Calculations on a Zr dopant on a La site (Zr_La) in La3CuSiS7 in P6_3 with r2SCAN with HSE06 band edges (remark: further charges may be stable) yield a no. of unpaired e⁻ (charge +1) of 0.00 and a no. of unpaired e⁻ (charge 0) of 1.
Calculations on S vacancy in Li4P2S6 in P-3m1 (site 6i at 0.44 0.56 0.75) with r2SCAN with HSE06 band edges (remark: further charges may be stable) yield a no. of unpaired e⁻ (charge +2) of 0.00, a no. of unpaired e⁻ (charge +1) of 1 and a no. of unpaired e⁻ (charge 0) of 0.00.
Calculations on Ni on Cu's site in Dy3CuGeSe7 in P63 with r2SCAN with HSE06 band edges yield a no. of unpaired e⁻ (charge +1) of 2, a no. of unpaired e⁻ (charge 0) of 1 and a no. of unpaired e⁻ (charge -1) of 0.00.
Calculations on a N dopant on a Te site (N_Te) in BaPdTe in I4_1md with r2SCAN+rVV10 with HSE06 band edges yield a no. of unpaired e⁻ (charge 0) of 1 and a no. of unpaired e⁻ (charge -1) of 0.00.
Calculations on vanadium on the Bi site in CaBi6V4O20 in P-1 (Wyck. 2i, x/a = 0.2, y/b = 0.71, z/c = 0.67) with r2SCAN with HSE06 band edges yield a no. of unpaired e⁻ (charge +2) of 0.00, a no. of unpaired e⁻ (charge +1) of 1, a no. of unpaired e⁻ (charge 0) of 2, a no. of unpaired e⁻ (charge -1) of 3 and a no. of unpaired e⁻ (charge -2) of 4.
With r2SCAN with HSE06 band edges, we obtain for a Sb dopant on a Se site (Sb_Se) in Cu3PSe4 in I-42m (remark: further charges may be stable) a no. of unpaired e⁻ (charge 0) of 1.
Calculations on a Si dopant on a B site (Si_B) in calcite-type InBO3 in R-3c with r2SCAN with HSE06 band edges yield a no. of unpaired e⁻ (charge +1) of 0.00 and a no. of unpaired e⁻ (charge 0) of 1.
With r2SCAN+rVV10 with HSE06 band edges, we obtain for a N dopant on a S site (N_S) in W2MoSe2S4 in P-6m2 (Wyckoff position 2h (1/3, 2/3, 0.41)) a no. of unpaired e⁻ (charge 0) of 1 and a no. of unpaired e⁻ (charge -1) of 0.00.
With r2SCAN with HSE06 band edges, we obtain for N on O's site in Ca4Al6O13 in I-43m (site 24g at 0.14 0.14 0.41) a no. of unpaired e⁻ (charge 0) of 1 and a no. of unpaired e⁻ (charge -1) of 0.00.
With r2SCAN with HSE06 band edges, we obtain for Se vacancy in chalcopyrite AgGaSe2 in I-42d a no. of unpaired e⁻ (charge +2) of 0.00, a no. of unpaired e⁻ (charge 0) of 0.00 and a no. of unpaired e⁻ (charge -1) of 1.
Calculations on a Mg dopant on an Al site (Mg_Al) in Cs3Al2Sb3 in P2_1/m with r2SCAN+rVV10 with HSE06 band edges (remark: further charges may be stable) yield a no. of unpaired e⁻ (charge 0) of 1 and a no. of unpaired e⁻ (charge -1) of 0.00.
Calculations on a vacant Be site (Va_Be) in Be5Te3Se2 in I-4m2 (at (0, 0, 0), Wyckoff 2a) with r2SCAN with HSE06 band edges (remark: further charges may be stable) yield a no. of unpaired e⁻ (charge -1) of 1 and a no. of unpaired e⁻ (charge -2) of 0.00.
Calculations on a C dopant on an O site (C_O) in two-layer pseudowollastonite (CaSiO3) (8f lattice site located at 0.11, 0.31, 0.75) with r2SCAN with HSE06 band edges (remark: further charges may be stable) yield a no. of unpaired e⁻ (charge +4) of 0.00, a no. of unpaired e⁻ (charge +3) of 1, a no. of unpaired e⁻ (charge +2) of 0.00, a no. of unpaired e⁻ (charge +1) of 1, a no. of unpaired e⁻ (charge 0) of 0.00 and a no. of unpaired e⁻ (charge -1) of 1.
With r2SCAN with HSE06 band edges, we obtain for a N dopant on an O site (N_O) in La2(SeO3)3 in Pnma (Wyckoff position 8d at (0.07, 0.04, 0.85)) (remark: further charges may be stable) a no. of unpaired e⁻ (charge +3) of 0.00, a no. of unpaired e⁻ (charge +2) of 1, a no. of unpaired e⁻ (charge +1) of 0.00 and a no. of unpaired e⁻ (charge -1) of 0.00.
With r2SCAN with HSE06 band edges, we obtain for Ti vacancy in TiSn7O16 in Immm a no. of unpaired e⁻ (charge +4) of 0.00, a no. of unpaired e⁻ (charge +2) of 0.00, a no. of unpaired e⁻ (charge +1) of 1, a no. of unpaired e⁻ (charge 0) of 0.00, a no. of unpaired e⁻ (charge -3) of 1 and a no. of unpaired e⁻ (charge -4) of 0.00.
Calculations on Ca on the Nb site (Ca_Nb) in Ca4Nb2O9 in P2_1/c (4e site (0.33, 0.51, 0.16)) with r2SCAN with HSE06 band edges yield a no. of unpaired e⁻ (charge +3) of 0.00, a no. of unpaired e⁻ (charge +2) of 1, a no. of unpaired e⁻ (charge +1) of 0.00, a no. of unpaired e⁻ (charge -1) of 0.00 and a no. of unpaired e⁻ (charge -3) of 0.00.
Calculations on a Si dopant on an Al site (Si_Al) in BaAl2O(BO3)2 in R32 with r2SCAN with HSE06 band edges yield a no. of unpaired e⁻ (charge +1) of 0.00, a no. of unpaired e⁻ (charge 0) of 1 and a no. of unpaired e⁻ (charge -1) of 0.00.
Calculations on Sn on the Zn site (Sn_Zn) in stannite Ag2ZnSnS4 with r2SCAN with HSE06 band edges yield a no. of unpaired e⁻ (charge +2) of 0.00, a no. of unpaired e⁻ (charge +1) of 1 and a no. of unpaired e⁻ (charge 0) of 0.00.
With r2SCAN with HSE06 band edges, we obtain for a N dopant on an O site (N_O) in AgCoO2 in P6_3/mmc (Wyckoff position 4f (1/3, 2/3, 0.16)) a no. of unpaired e⁻ (charge 0) of 1 and a no. of unpaired e⁻ (charge -1) of 0.00.
With r2SCAN with HSE06 band edges, we obtain for a vacant O site (Va_O) in Mg6CdZnO8 in P4/mmm (Wyckoff position 2f (0, 0.5, 0)) (remark: further charges may be stable) a no. of unpaired e⁻ (charge +2) of 0.00, a no. of unpaired e⁻ (charge +1) of 1 and a no. of unpaired e⁻ (charge 0) of 0.00.
Calculations on a N dopant on an O site (N_O) in NaPbB5O9 in P2_1/c (4e site (0.43, 0.63, 0.73)) with r2SCAN with HSE06 band edges yield a no. of unpaired e⁻ (charge +3) of 0.00, a no. of unpaired e⁻ (charge +2) of 1, a no. of unpaired e⁻ (charge +1) of 0.00, a no. of unpaired e⁻ (charge 0) of 1 and a no. of unpaired e⁻ (charge -1) of 0.00.
With r2SCAN with HSE06 band edges, we obtain for a vacant O site (Va_O) in β′-MoO3 (4e site (0.21, 0.05, 0.5)) (remark: further charges may be stable) a no. of unpaired e⁻ (charge +2) of 0.00 and a no. of unpaired e⁻ (charge +1) of 1.
With r2SCAN with HSE06 band edges, we obtain for O vacancy in Ba5Ta4O15 in P-3m1 (site 6i at 0.16 0.84 0.39) (remark: further charges may be stable) a no. of unpaired e⁻ (charge +2) of 0.00, a no. of unpaired e⁻ (charge +1) of 1 and a no. of unpaired e⁻ (charge 0) of 0.00.
Calculations on a C dopant on a N site (C_N) in Ca2GeSiN4 in I-4 with r2SCAN with HSE06 band edges yield a no. of unpaired e⁻ (charge +3) of 0.00, a no. of unpaired e⁻ (charge +2) of 1, a no. of unpaired e⁻ (charge +1) of 0.00, a no. of unpaired e⁻ (charge 0) of 1 and a no. of unpaired e⁻ (charge -1) of 0.00.
With r2SCAN with HSE06 band edges, we obtain for a vacant La site (Va_La) in La3CoWO6S3 in P6_3/m (remark: further charges may be stable) a no. of unpaired e⁻ (charge +1) of 0.00, a no. of unpaired e⁻ (charge -2) of 1 and a no. of unpaired e⁻ (charge -3) of 0.00.
With r2SCAN with HSE06 band edges, we obtain for W on Ta's site in M-type LuTaO4 in C2/c a no. of unpaired e⁻ (charge +1) of 0.00, a no. of unpaired e⁻ (charge 0) of 1 and a no. of unpaired e⁻ (charge -1) of 2.
With r2SCAN with HSE06 band edges, we obtain for a Eu dopant on a Sr site (Eu_Sr) in Sr2BiScO6 in P2_1/c a no. of unpaired e⁻ (charge +1) of 6, a no. of unpaired e⁻ (charge 0) of 7, a no. of unpaired e⁻ (charge -2) of 7 and a no. of unpaired e⁻ (charge -3) of 8.
Calculations on Cu in an interstitial position (Cu_i) in α-ZnSO4 with r2SCAN with HSE06 band edges (remark: further charges may be stable; By its imaginary polar vibration the perfect crystal would distort at 0 K, and these numbers are for the undistorted form) yield a no. of unpaired e⁻ (charge +3) of 0.00, a no. of unpaired e⁻ (charge +2) of 1 and a no. of unpaired e⁻ (charge +1) of 0.00.
With r2SCAN with HSE06 band edges, we obtain for interstitial H in Ca2ScSbO6 in P21/c a no. of unpaired e⁻ (charge +1) of 0.00, a no. of unpaired e⁻ (charge 0) of 1 and a no. of unpaired e⁻ (charge -1) of 0.00.
With r2SCAN with HSE06 band edges, we obtain for a Zr dopant on an Y site (Zr_Y) in fergusonite YNbO4 (remark: further charges may be stable) a no. of unpaired e⁻ (charge +1) of 0.00 and a no. of unpaired e⁻ (charge 0) of 1.
With r2SCAN with HSE06 band edges, we obtain for a Li dopant on a Sr site (Li_Sr) in Sr5CaAl2O8F2 in Fmm2 (Wyckoff position 8d at (0.17, 0, 0.34)) (remark: further charges may be stable) a no. of unpaired e⁻ (charge +3) of 0.00, a no. of unpaired e⁻ (charge 0) of 1 and a no. of unpaired e⁻ (charge -1) of 0.00.
Calculations on a C dopant on a N site (C_N) in CdGaON in Pca2_1 with r2SCAN with HSE06 band edges (remark: further charges may be stable) yield a no. of unpaired e⁻ (charge +1) of 2, a no. of unpaired e⁻ (charge 0) of 1 and a no. of unpaired e⁻ (charge -1) of 0.00.